Computed values

At the r2SCAN level, Ba2TiSnO6 (space group #225) shows an isochoric heat capacity (50 K) of 34 J/(mol K), an isochoric heat capacity (100 K) of 93 J/(mol K), an isochoric heat capacity (200 K) of 169 J/(mol K), an isochoric heat capacity (298 K) of 204 J/(mol K), an isochoric heat capacity (600 K) of 236 J/(mol K) and an isochoric heat capacity (1000 K) of 244 J/(mol K).
At the PBEsol+DMFT level, the (100) surface plane of TiRhCu2 (space group #139) (5.3 Å thin film) shows an electronic heat capacity coefficient γ of 11.224 mJ/(mol K²).
According to r²SCAN, harmonic, Ti3NbN4 (space group #221) (at: R) has a ratio of the lowest phonon gap's upper edge to its lower (1 if there is no gap) by r2SCAN of 1.76, a zero-point energy by r2SCAN of 67.5 meV per atom, a vibrational entropy at 298 K by r2SCAN of 143.2 J/(mol K) and a lowest phonon at R (negative if imaginary) by r2SCAN of 148 cm⁻¹.
At the PBEsol level, GaAl3As4 (space group #8) shows a lowest optical phonon at the zone centre (negative if imaginary) of 61.52 cm⁻¹, a mean linear thermal expansion coefficient at 300 K of 3.687 10⁻⁶/K, a mean Grüneisen parameter at 300 K of 0.486, a heat capacity at constant pressure at 300 K of 179.28 J/(mol K) and an entropy at 298.15 K of 235.20 J/(mol K).
According to PBEsol+DMFT, Pd3Zn (space group #225) has an electronic heat capacity coefficient γ of 2.608 mJ/(mol K²).
At the r2SCAN level, AgCd2AlS4 (space group #121) shows an isochoric heat capacity (50 K) of 64.0 J/(mol K), an isochoric heat capacity (100 K) of 111.2 J/(mol K), an isochoric heat capacity (200 K) of 161.6 J/(mol K), an isochoric heat capacity (298 K) of 180.0 J/(mol K), an isochoric heat capacity (600 K) of 194.4 J/(mol K) and an isochoric heat capacity (1000 K) of 197.6 J/(mol K).
According to r2SCAN, Ti6FeZn2 (space group #189) has an energy above hull of 83 meV/atom, a cohesive energy of 4.06 eV/atom, a states at Fermi level of 1.19 per eV per atom, an unenhanced Sommerfeld coefficient of 25.38 mJ/(mol K²) and a density of 5.52 g/cm³.
At the PBEsol+DMFT level, WTi2C2Si (space group #194) shows an electronic heat capacity coefficient γ of 6.174 mJ/(mol K²).
At the r2SCAN level, Sc3Ag3Au2 (space group P-62m) shows an energy above hull of 55 meV/atom, a cohesive energy of 3.94 eV/atom, a states at Fermi level of 0.54 per eV per atom, an unenhanced Sommerfeld coefficient of 10.16 mJ/(mol K²), a density of 9.03 g/cm³ and a formation energy with spin-orbit coupling of -0.528 eV/atom.
According to r2SCAN, CoPtSn4 (space group #166) has an energy above hull of 14 meV/atom, a cohesive energy of 4.11 eV/atom, a states at Fermi level of 0.25 per eV per atom, an unenhanced Sommerfeld coefficient of 3.48 mJ/(mol K²), a density of 9.66 g/cm³ and a formation energy with spin-orbit coupling of -0.194 eV/atom.
At the r2SCAN level, Ce2Ir3Be (space group #166) shows an energy above hull of 5 meV/atom, a cohesive energy of 6.31 eV/atom, a states at Fermi level of 0.84 per eV per atom, an unenhanced Sommerfeld coefficient of 11.88 mJ/(mol K²), a density of 14.07 g/cm³ and a formation energy with spin-orbit coupling of -0.789 eV/atom.
At the r2SCAN level, TiNbSn (space group #194) shows an energy above hull of 14 meV/atom, a cohesive energy of 5.11 eV/atom, a states at Fermi level of 0.85 per eV per atom, an unenhanced Sommerfeld coefficient of 6.03 mJ/(mol K²), a density of 7.81 g/cm³ and a formation energy with spin-orbit coupling of -0.316 eV/atom.
According to r2SCAN, Mn4GeSe8 (space group F-43m) has an energy above hull of 50 meV/atom, a cohesive energy of 3.47 eV/atom, a states at Fermi level of 0.35 per eV per atom, an unenhanced Sommerfeld coefficient of 10.7 mJ/(mol K²) and a density of 5.26 g/cm³.
At the r2SCAN level, CrAu5 (space group #8) shows an energy above hull of 42 meV/atom, a cohesive energy of 3.46 eV/atom, a states at Fermi level of 0.32 per eV per atom, an unenhanced Sommerfeld coefficient of 4.56 mJ/(mol K²), a density of 16.63 g/cm³ and a formation energy with spin-orbit coupling of -0.030 eV/atom.
At the r²SCAN+rVV10 level, CoCr3Te8 (space group #12) shows an energy above hull of 47 meV/atom, a cohesive energy of 3.31 eV/atom, a states at Fermi level of 0.48 per eV per atom, an unenhanced Sommerfeld coefficient of 13.6 mJ/(mol K²), a density of 6.79 g/cm³ and a formation energy with spin-orbit coupling of -0.293 eV/atom.
According to PBEsol+DMFT, Sr4Rh2Au2CN (space group I4/mmm) has an electronic heat capacity coefficient γ of 7.47 mJ/(mol K²).
At the r²SCAN+rVV10 level, glassy hafnium lanthanum silicon oxide (Hf0.56La0.37Si0.07O1.815) (remark: a learned potential made the glass) shows a vibrational entropy at 300 K of 2.68 k_B per atom and a zero-point energy of 63.6 meV/atom.
According to r2SCAN, LaZnAsN (space group #160) has an energy above hull of 81 meV/atom, a cohesive energy of 4.14 eV/atom, a states at Fermi level of 0.80 per eV per atom, an unenhanced Sommerfeld coefficient of 7.56 mJ/(mol K²) and a density of 5.86 g/cm³.
At the r2SCAN level, Zr2Al3Si2 (space group C2/m) shows an energy above hull of 43 meV/atom, a cohesive energy of 5.04 eV/atom, a states at Fermi level of 0.36 per eV per atom, an unenhanced Sommerfeld coefficient of 6.02 mJ/(mol K²) and a density of 4.54 g/cm³.
At the r2SCAN level, Fe4Pd5 (space group #193) shows an energy above hull of 75 meV/atom, a cohesive energy of 4.41 eV/atom, a states at Fermi level of 0.69 per eV per atom, an unenhanced Sommerfeld coefficient of 14.58 mJ/(mol K²) and a density of 9.88 g/cm³.
According to r²SCAN+U, Li5CrBr8 (space group #65) has a vibrational entropy (50 K) of 71 J/(mol K), a vibrational entropy (100 K) of 196 J/(mol K), a vibrational entropy (200 K) of 389 J/(mol K), a vibrational entropy (298 K) of 518 J/(mol K), a vibrational entropy (600 K) of 755 J/(mol K) and a vibrational entropy (1000 K) of 931 J/(mol K).
According to r2SCAN, Fe2NiPtN (space group #123) has an energy above hull of 7 meV/atom, a cohesive energy of 5.11 eV/atom, a states at Fermi level of 0.52 per eV per atom, an unenhanced Sommerfeld coefficient of 6.10 mJ/(mol K²), a density of 11.19 g/cm³ and a formation energy with spin-orbit coupling of -0.209 eV/atom.
According to PBEsol+DMFT, ScCu3O6 (space group #65) (under uniaxial strain of -0.5% in the [010] direction) has an electronic heat capacity coefficient γ of 26.41 mJ/(mol K²).
At the r2SCAN level, Zr3TaN2 (space group #63) shows an energy above hull of 83 meV/atom, a cohesive energy of 7.03 eV/atom, a states at Fermi level of 0.37 per eV per atom, an unenhanced Sommerfeld coefficient of 5.22 mJ/(mol K²), a density of 8.70 g/cm³ and a formation energy with spin-orbit coupling of -1.259 eV/atom.
At the r2SCAN level, Mg5Zn (space group #123) shows an energy above hull of 32 meV/atom, a cohesive energy of 1.68 eV/atom, a states at Fermi level of 0.41 per eV per atom, an unenhanced Sommerfeld coefficient of 5.70 mJ/(mol K²) and a density of 2.48 g/cm³.
At the r2SCAN level, RuPd7 (space group #225) shows an energy above hull of 89 meV/atom, a cohesive energy of 4.29 eV/atom, a states at Fermi level of 1.34 per eV per atom, an unenhanced Sommerfeld coefficient of 25.20 mJ/(mol K²) and a density of 11.79 g/cm³.
At the r2SCAN level, La2Ni3ZnP4 (space group #115) shows an energy above hull of 45 meV/atom, a cohesive energy of 4.68 eV/atom, a states at Fermi level of 0.33 per eV per atom, an unenhanced Sommerfeld coefficient of 7.7 mJ/(mol K²) and a density of 6.67 g/cm³.
At the PBEsol+DMFT level, LaNiZnGe (space group R3m) shows an electronic heat capacity coefficient γ of 5.620 mJ/(mol K²).
At the r2SCAN level, PtCu6Ag (space group #123) shows an energy above hull of 45 meV/atom, a cohesive energy of 4.03 eV/atom, a states at Fermi level of 0.24 per eV per atom, an unenhanced Sommerfeld coefficient of 4.48 mJ/(mol K²), a density of 11.18 g/cm³ and a formation energy with spin-orbit coupling of -0.037 eV/atom.
At the r2SCAN level, YTa2Fe9 (space group #166) shows an energy above hull of 7 meV/atom, a cohesive energy of 5.21 eV/atom, a states at Fermi level of 0.49 per eV per atom, an unenhanced Sommerfeld coefficient of 13.9 mJ/(mol K²), a density of 9.52 g/cm³ and a formation energy with spin-orbit coupling of -0.044 eV/atom.
At the r²SCAN+rVV10 level, RbMgScBr6 (space group #163) shows a vibrational entropy (50 K) of 87.3 J/(mol K), a vibrational entropy (100 K) of 185.4 J/(mol K), a vibrational entropy (200 K) of 317.7 J/(mol K), a vibrational entropy (298 K) of 402.3 J/(mol K), a vibrational entropy (600 K) of 556.2 J/(mol K) and a vibrational entropy (1000 K) of 669.6 J/(mol K).
At the r2SCAN level, FePdPtCu (space group #119) shows an energy above hull of 0.0 meV/atom, a cohesive energy of 4.84 eV/atom, a states at Fermi level of 0.40 per eV per atom, an unenhanced Sommerfeld coefficient of 3.72 mJ/(mol K²), a density of 12.86 g/cm³ and a formation energy with spin-orbit coupling of -0.248 eV/atom.